DFT results

Task: estimate the r²SCAN with HSE06 band edges result for a Sb-for-Ge substitution in MgGe2O5 in No. 2 (Wyck. 1b, frac. coords. 0 0 0.5).
Answer: number of singly occupied orbitals in the +1 charge state 0.00, number of singly occupied orbitals in the 0 charge state 1 and number of singly occupied orbitals in the -1 charge state 0.00

Task: estimate the PBEsol result for MgPt6Al in No. 123.
Answer: lowest ω_opt(Γ) (< 0 if imaginary) 75.93 1/cm, ab-plane electron-phonon resistivity at room temperature 16.88 μΩ·cm, phonon-limited resistivity along the c axis at room temperature 18.20 μΩ·cm, electron-phonon coupling constant λ 0.454 and 300 K electron mean free path 5.601 nm

Task: estimate the r2SCAN result for CaPt4Si12 in No. 204.
Answer: N(E_F) including spin-orbit coupling 0.45 per eV per atom and cohesive energy per atom with spin-orbit coupling (SOC) 4.98 eV/atom

Q: What does PET-OMAD-S (machine-learned potential) give for the (100) surface plane of TiTaNb in No. 107 (4.9 Å thick)?
A: The surface energy is 2.16 J m⁻².

Task: estimate the vdW-DF result for TiPd2O6 in No. 162.
Answer: elastic modulus C33 207.7 GPa, elastic modulus C44 130.0 GPa, ν_H 0.276, polycrystalline longitudinal sound velocity 7.202 km/s, transverse elastic wave velocity in the polycrystal 4.007 km/s and elastic-constant Debye temperature T_D 597.2 K

Q: What does r2SCAN give for the (001) surface plane of orthorhombic antiperovskite Ca3SiO in No. 62 (terminated by 2 Ca over Ca) (remark: The ionisation energy lies outside the usual range, so it may be wrong)?
A: The perpendicular relaxation of the outermost calcium atoms away from the slab's central plane is -0.36 Å.

Q: What does r²SCAN+rVV10 give for Sr2P2Se6 in No. 148?
A: The vertical distance between the top and bottom atoms of a layer is 3.46 Å, the lattice strain on going from bulk to free-standing monolayer is -0.4 %, the bulk interlayer spacing is 6.68 Å and the shortest interlayer contact is 3.83 Å.

Q: What does HSE06 give for Al2B3P4Sb in R3m?
A: The computed bandgap is 1.07 eV.

Q: What does r2SCAN give for Ta2CoAl3 in No. 166?
A: The a is 5.063 Å, the length of lattice vector c is 11.78 Å, the mass per unit volume is 9.561 g/cm³ and the ⟨d_NN⟩ is 2.591 Å.

Q: What does r²SCAN+rVV10 give for IrIBr2 in No. 5?
A: The m_h* (harmonic average over directions) is 1.725 m_e and the energy of mixing ΔE_mix (reference states: IrI3 and IrBr3, both in space group C2/m) is 11.34 meV/atom.

Q: What does r²SCAN with HSE06 band edges give for a Cl-for-O substitution in orthorhombic Sc2Mo3O12 (defect on 8d at 0.17, 0.36, 0.2, under the growth conditions where it forms most easily) (remark: further charges may be stable)?
A: The defect formation energy at the valence band maximum (q = +1) is -2.31 eV and the defect formation energy at the valence band maximum (q = 0) is 1.60 eV.

Q: What does r2SCAN give for ZnInGaSeS3 in P1 (remark: signs depend on the cell's orientation)?
A: The r52 (ionic) is 0.78 pm/V, the r41 (ionic) is 0.80 pm/V, the r63 (ionic) is 0.44 pm/V, the r43 (ionic) is 0.20 pm/V, the r51 (ionic) is 0.00 pm/V and the r22 (ionic) is 0.21 pm/V.

Task: estimate the r²SCAN+rVV10 result for InSe(0001) (P63/mmc) deposited on orthorhombic InI(010).
Answer: separation work 0.28 J m⁻², minimum interfacial distance 3.54 Å and interface dipole (ID) 0.05 eV

Q: What does HSE06 give for an As-for-Ge substitution in delta-GeS2?
A: The E(+/0) - E_VBM is 1.89 eV, the E_CBM - E(+/0) is 1.47 eV, the E(0/−) - E_VBM is 2.15 eV and the E_CBM - E(0/−) is 1.21 eV.

Task: estimate the r2SCAN result for Sc12Cr5C15 in No. 189.
Answer: formation energy from the elements -0.43 eV/atom

Q: What does r²SCAN+rVV10 give for LiYZr2N4 in No. 166?
A: The incompressibility is 147 GPa.